Substitutional fluorine on the tellurium site in InZnAsTe (R3m, rhombohedral) was studied in hybrid DFT (HSE06), where its E(1+/0) - E_VBM equals 1.01 eV and its E_CBM - E(1+/0) equals 0.00 eV.